Simulation summary

r2SCAN run on tetragonal Cu1 Ga1 Se4 Sn1 (I-4) finished: cell volume V = 352.2 Å³, number of atoms in the cell = 14, volume per atom = 25.16 Å³
r2SCAN run on monoclinic Ag1 O3 Te1 (P2_1/m) finished: cell volume V = 276.6 Å³, number of formula units Z = 4
r2SCAN run on MgS (F-43m) finished: cell volume V = 181.5 Å³, number of atoms in the cell = 8
PBE run on HgZn3S4 (Cm) finished: cell volume V = 348.2 Å³, number of atoms in the cell = 16
HSE06 run on Sr3PbO5 (P-43m) finished: cell volume V = 167.8 Å³, number of atoms in the cell = 9, volume per atom = 18.65 Å³
r2SCAN run on monoclinic Mg5 Ni1 (C2/m) finished: cell volume V = 230.9 Å³, number of atoms in the cell = 12
r2SCAN+rVV10 run on rhombohedral Al1 As1 Cd2 S2 (R3m) finished: cell volume V (hexagonal axes) = 1740 Å³, number of formula units Z = 12
PBEsol run on Ga2N (P63mc) finished: cell volume V (Z = 2) = 74.26 Å³
PET-MAD-S 1.6 (machine-learned potential) run on orthorhombic Mg1 S1 Se2 Zn2 (Cmc2_1) finished: cell volume V = 546.7 Å³, number of atoms in the cell = 24
PBEsol run on Ga4AsPSb2 (P-1) finished: cell volume V = 162.4 Å³, number of formula units Z = 1
EAM (force field) run on Ta2Mo (P4/nmm) finished: cell volume V (6 atoms) = 102.5 Å³, volume per atom = 17.08 Å³
r2SCAN run on trigonal Ca1 Cu2 Te2 (P-3m1) finished: cell volume V (5 atoms) = 119.1 Å³, volume per atom = 23.82 Å³
BLYP run on Cs2Cd3Te4 (Ibam) finished: cell volume V (Z = 4) = 1609 Å³
PET-OMat-S (machine-learned potential) run on rhombohedral Co1 F6 Sr1 (R-3m) finished: cell volume V (hexagonal axes) = 306.8 Å³, number of formula units Z = 3
r2SCAN run on orthorhombic Ni13 Zn3 (Amm2) finished: cell volume V (Z = 2) = 348.8 Å³
PET-MAD-S 1.6 (machine-learned potential) run on monoclinic In1 N8 Sc1 Y6 (P2/m) finished: cell volume V = 224.5 Å³, number of formula units Z = 1, volume per atom = 14.03 Å³
r2SCAN+U run on RbKMnAl4O9 (Cm) finished: cell volume V (32 atoms) = 377.6 Å³
optB88-vdW run on rhombohedral Mg2 Pb3 S3 Se2 (R-3m) finished: cell volume V (hexagonal axes) = 727.8 Å³, number of atoms in the cell = 30
PET-MAD-S 1.6+D3(BJ) (machine-learned potential) run on trigonal Bi1 Na1 Se2 (P3m1) finished: cell volume V (Z = 1) = 130.7 Å³, volume per atom = 32.67 Å³
r2SCAN run on tetragonal Co1 Ni5 (P4/mmm) finished: cell volume V = 63.24 Å³, number of formula units Z = 1, volume per atom = 10.54 Å³
r2SCAN+SOC run on orthorhombic Pb1 Ti2 (Cmcm) finished: cell volume V (Z = 4) = 227.4 Å³
r2SCAN+rVV10 run on orthorhombic As2 Ga4 P1 Sb1 (Pmn2_1) finished: cell volume V = 370.9 Å³, number of formula units Z = 2
r2SCAN+rVV10 run on monoclinic C6H6Br2O3 (C2/c) finished: cell volume V = 1627 Å³, number of formula units Z = 8
r2SCAN+rVV10 run on triclinic C16H14N2O2S (P-1) finished: cell volume V (70 atoms) = 674.8 Å³